formula; symmetry; method; remark; result
NaAg5As; P4/nmm, No. 129; r2SCAN+rVV10; -; "cell volume 263.2 Å³; number of formula units Z 2"
Mg3Y2Co2; Cmmm, No. 65; BEEF-vdW; -; "unit cell volume (14 atoms) 303.4 Å³; volume per atom 21.67 Å³"
BiAsOS2; Ima2, No. 46; PBEsol; -; unit cell volume (Z = 4) 379.5 Å³
Bi3SbSe2Te4; Cm, No. 8; PET-MAD-S 1.6 (machine-learned potential); -; "cell volume 677.2 Å³; number of atoms in the cell 20"
ordered Zn2AsI0.5Br0.5; I-4, No. 82; r²SCAN; -; volume of the unit cell (16 atoms) 418.3 Å³
TiPbCSn; P3m1, No. 156; rev-vdW-DF2; -; cell volume V (Z = 2) 167.1 Å³
TiZnAl; P63/mmc, No. 194; HSE12s; -; "unit cell volume 92.48 Å³; number of formula units Z 2; volume per atom 15.41 Å³"
Rb2TlNO4; Imm2; mBEEF; -; conventional cell volume (Z = 2) 295.7 Å³
Fe6CoGe; R-3m; r²SCAN; -; "cell volume V (hexagonal axes, Z = 3) 282.7 Å³; volume per atom 11.78 Å³"
MgNiP; P4/nmm, No. 129; optB86b-vdW; -; conventional cell volume (Z = 2) 84.59 Å³
Cs2CuNiAs2; P1, No. 1; r²SCAN; -; unit-cell volume (6 atoms) 184.9 Å³
LaPt3Ga2; P6/mmm, No. 191; r²SCAN; -; unit cell volume (6 atoms) 109.8 Å³
calcia; Cmcm, No. 63; LDA; -; "unit cell volume 226.0 Å³; number of atoms in the cell 16; volume per atom 14.13 Å³"
rock salt zirconium mononitride; -; PBEsol; -; "volume of the conventional unit cell 94.35 Å³; number of formula units Z 4"
LaPtCd; Cmcm, No. 63; r²SCAN; -; "unit cell volume 295.8 Å³; number of formula units Z 4"
LiHBrCl; Cm, No. 8; r2SCAN+rVV10; -; "cell volume V (Z = 2) 174.0 Å³; volume per atom 21.75 Å³"
BaSr2Hg4; Immm, No. 71; HSE06; -; "unit cell volume 474.8 Å³; number of atoms in the cell 14"
LiIrIn2; Fm-3m, No. 225; r²SCAN; -; unit cell volume (Z = 4) 272.0 Å³
CdHgSeTe; P3m1, No. 156; BEEF-vdW; -; "volume of the unit cell 413.7 Å³; number of formula units Z 3"
TiRuSn4; P6222, No. 180; r²SCAN; -; "unit cell volume 371.3 Å³; number of formula units Z 3"
TaW4; I4/m, No. 87; vdW-DF-cx; -; "conventional cell volume 160.2 Å³; number of atoms in the cell 10"
CsYMgTe2Se; Cmcm; r²SCAN; -; "volume of the unit cell 853.4 Å³; number of atoms in the cell 24; volume per atom 35.56 Å³"
HfWTi2O8; C222, No. 21; PBEsol; -; unit cell volume (24 atoms) 296.5 Å³
V3AsO7; R3m, No. 160; PBE+U; -; volume of the unit cell (hexagonal axes, 33 atoms) 424.7 Å³
HfBe2; P63/mmc, No. 194; r²SCAN; -; "unit cell volume 78.30 Å³; number of formula units Z 2"
Co3B7O13I; R3c, No. 161; r2SCAN+U; -; "unit-cell volume (hexagonal axes) 1352 Å³; number of formula units Z 6"
V2Ni2PtPd; Pmm2, No. 25; HSE06; -; conventional cell volume (Z = 1) 75.78 Å³
Y5Rh2Sb; I4/mcm; r²SCAN; -; "conventional cell volume 806.7 Å³; number of formula units Z 4"
AuAlGeSe4; I-4, No. 82; MS2; -; "unit-cell volume 344.6 Å³; number of atoms in the cell 14; volume per atom 24.61 Å³"
Ti2PdFeZn2In2; P-4m2, No. 115; r²SCAN; doubtful; "volume of the unit cell 127.8 Å³; number of atoms in the cell 8; volume per atom 15.97 Å³"
KLiHgS2; I-4m2, No. 119; r²SCAN; -; "unit-cell volume 233.4 Å³; number of atoms in the cell 10; volume per atom 23.34 Å³"
chromium diboride; P63/mmc, No. 194; HISS; -; "unit-cell volume 89.37 Å³; number of formula units Z 4"